Q: What does DFT-r2SCAN give for CRhRu2Y [P4/mmm]?
A: The resistivity times mean free path along worst axis is 15.9 ×10⁻¹⁶ Ω m².

Task: estimate the r2SCAN + spin-orbit coupling result for p-type transport in 2H-tungsten telluride (remark: The undoped crystal's own electrons and holes change the coefficient by 10 μV/K or more up to 10¹⁹ per cm³ at 900 K, and the second set's often at heavier doping and lower temperature too. Those values hang on the gap, and on giving electrons and holes the same relaxation time. r2SCAN usually makes a gap too narrow. HSE06 gives these bands a gap of 0.98 eV).
Answer: Seebeck coefficient at 300 K (doping 1e+18 per cm³) 486 μV/K, Seebeck coefficient at 300 K (doping 1e+19 per cm³) 291 μV/K, Seebeck coefficient at 300 K (doping 1e+20 per cm³) 122 μV/K and Seebeck coefficient at 300 K (doping 1e+21 per cm³) 34 μV/K

Task: estimate the DFT-PBEsol result for Cd2TeSO8 [P-4m2].
Answer: formation energy -1.05 eV per atom

Q: What does r2SCAN+rVV10 give for BrClSi [Cc]?
A: The hole mass (along c) is 0.25 m_e and the hole mass (normal to the bc plane) is 2.8 m_e.

Q: What does r2SCAN+rVV10 give for CaLa5S6 [C2/m]?
A: The mean Bader charge (Ca) is 1.46 e, the mean Bader charge (La) is 1.59 e and the mean Bader charge (S) is -1.56 e.

Task: estimate the DFT-r2SCAN result for Ag2Cl6CuMg [P1].
Answer: mean electron effective mass 20.00 electron masses

Q: What does r2SCAN+rVV10 give for Bi2Cs2K2Zn [R-3m]?
A: The formation energy is -0.48 eV per atom.

Q: What does DFT-HSE06 give for a H interstitial defect in La3O6Y [R-3]?
A: The transition level above valence band (+1/-1) is 3.40 eV and the transition level below conduction band (+1/-1) is 1.99 eV.

Q: What does HSE06+D3(BJ) give for silicon monotelluride (SiTe) [Cmc21] (-3% biaxial strain in the (010) plane, other dimensions held)?
A: The computed smallest direct gap is 1.111 eV, the energy relative to the unstrained cell is 19.83 meV/atom and the mean in-plane stress, positive in tension is -4.217 GPa.

Task: estimate the AM05 result for HK3OS4W [Pmn21].
Answer: computed widest gap near the Fermi level 2.441 eV and computed gap between filled and empty levels 2.441 eV

Task: estimate the DFT-r2SCAN result for K2Tl3PuO6 [C2/m].
Answer: mean electron effective mass 3.90 electron masses

Q: What does HSE06 + spin-orbit coupling give for electrons in the conduction band of ordered Mg0.5Hg0.5S [R3m]?
A: The highest power factor over relaxation time (300 K) is 1.6 ×10¹⁰ W/(m K² s), the highest power factor over relaxation time (600 K) is 4.5 ×10¹⁰ W/(m K² s) and the highest power factor over relaxation time (900 K) is 8.1 ×10¹⁰ W/(m K² s).

Q: What does DFT-r2SCAN give for Ni3PtZn4 [Pmmm] (remark: metallic, and in good metals electrons carry most of the heat)?
A: The electronic thermal conductivity by Wiedemann Franz at 300 K is 160 W/(m K), the bulk over shear modulus is 2.54, the longitudinal sound speed is 5.01 km/s, the transverse sound speed is 2.54 km/s, the mean sound speed is 2.85 km/s, the Debye temperature is 368 K and the minimum lattice thermal conductivity is 1.1 W/(m K).

Q: What does DFT-r2SCAN give for NbP2 [C2/m]?
A: The formation energy is -0.77 eV per atom.

Q: What does DFT-r2SCAN give for B2O5Pb2 [P1]?
A: The mean Bader charge (Pb) is 1.37 e, the mean Bader charge (B) is 2.42 e and the mean Bader charge (O) is -1.52 e.

Q: What does DFT-r2SCAN give for Ge3Ni6SiW2 [I4mm]?
A: The volume is 12.3 Å³ per atom.

Q: What does DFT-r2SCAN give for Au4Nb5V3 [P1]?
A: The volume is 16.7 Å³ per atom.

Q: What does r2SCAN+D3(BJ) give for a two-dimensional crystal of GaRhSe3 [P21/m] (2 layers) (remark: doubtful: differences from other cells or methods may come from unequal k-meshes, smearings or other settings)?
A: The cleavage energy is 0.35 J/m².

Task: estimate the DFT-r2SCAN result for Pd8TeSe [C2] (+2% biaxial strain in the (001) plane).
Answer: volume 16.2 Å³ per atom

Task: estimate the DFT-HSE06 result for Gd7I12Ru [R-3].
Answer: computed least direct gap 0.54 eV

Q: What does DFT-r2SCAN give for Mg3Pt4In4 [Immm]?
A: The mean Bader charge (Mg) is 1.61 e, the mean Bader charge (Pt) is -1.67 e and the mean Bader charge (In) is 0.46 e.

Task: estimate the DFT-HSE06 result for an Al substitutional on Sn in 4H-tin(IV) sulfide (remark: further charges may be stable).
Answer: transition level above valence band (+1/-1) 0.69 eV and transition level below conduction band (+1/-1) 1.46 eV

Q: What does r2SCAN+U give for Ba4Mn4O28P7Sb [P1]?
A: The shear modulus is 28 GPa and the Young's modulus is 72 GPa.

Q: What does r2SCAN+U give for Fe4MgO7Sr [Cc]?
A: The volume is 12.4 Å³ per atom.